lithium aluminate in I-42d, No. 122 | r²SCAN+rVV10 | total spin moment per formula unit 0.00 μB
MgHf2Ni9 in R-3m | DFT (r2SCAN) | total spin moment per formula unit 1.27 μB
Re2TeSe3 in P-1, No. 2 | r²SCAN+rVV10 | total spin moment per formula unit 0.00 μB
nickel sulfate in Cmcm, No. 63 | hybrid DFT (HSE06) (remark: in its own antiferromagnetic order) | total spin moment per formula unit 0.00 μB
Sr3MgPt2 in P21/m, No. 11 | r²SCAN+rVV10 | total spin moment per formula unit 0.00 μB
Hg3Zn3Se4S2 in Fdd2, No. 43 | r²SCAN+rVV10 | total spin moment per formula unit 0.00 μB
NiCl2·6H2O in C2/m, No. 12 | r²SCAN+U+rVV10 | total spin moment per formula unit 0.00 μB
BaNiInO4 in P-1, No. 2 | r²SCAN+U (remark: the magnetic order is undecided) | total spin moment per formula unit 1.00 μB
Mg15BeO16 in F-43m, No. 216 | DFT (LDA) | total spin moment per formula unit 0.00 μB
Pt2CuZn in P4/mmm, No. 123 | DFT (r2SCAN) | total spin moment per formula unit 0.00 μB
NbSiSe2Br6 in P1, No. 1 | r²SCAN+D4 | total spin moment per formula unit 0.00 μB
Nb2SbSe2 in P21/m, No. 11 | r²SCAN+rVV10 | total spin moment per formula unit 0.00 μB
Sr3Au3Al2 in Cmcm, No. 63 | DFT (r2SCAN) | total spin moment per formula unit 0.00 μB
Fe3Co9Si4 in P63/mmc, No. 194 | DFT (r2SCAN) | total spin moment per formula unit 15.05 μB
LuAP in P63cm, No. 185 | DFT (r2SCAN) | total spin moment per formula unit 0.00 μB
LiAlGeSe4 in I-4, No. 82 | r²SCAN+rVV10 | total spin moment per formula unit 0.00 μB
lithium perrhenate in Cmcm, No. 63 | optB86b-vdW | total spin moment per formula unit 0.00 μB
Ca2CdCo3O6 in Fmmm | DFT (r2SCAN) | total spin moment per formula unit 0.00 μB
BeCN2 in P-1, No. 2 | DFT (r2SCAN) | total spin moment per formula unit 0.00 μB
CsClF2 in R-3m, No. 166 | r²SCAN+rVV10 | total spin moment per formula unit 0.00 μB
U3Co3Sb4 in I-43d, No. 220 | DFT (PBE) | total spin moment per formula unit 3.0 μB
MgV6Sn6 in P6/mmm, No. 191 | DFT (r2SCAN) | total spin moment per formula unit 0.00 μB
CsYIr4Si4 in P4/mmm, No. 123 | DFT (r2SCAN) | total spin moment per formula unit 0.00 μB
VAu2 in Cmcm, No. 63 | hybrid DFT (HSE06) (remark: in its own antiferromagnetic order) | total spin moment per formula unit 0.00 μB